First-principles data

formula, space group, functional, result
FeCo3Ni3, I4mm, r2SCAN, magnetisation μ0M in r2SCAN 1.61 T; self-consistent anisotropy field in r2SCAN -0.75 T; self-consistent bound on the energy product in r2SCAN 0 kJ/m³; self-consistent magnetic hardness κ in r2SCAN 0.00
B35 FeGe, -, r2SCAN, magnetisation μ0M in r2SCAN 0.00 T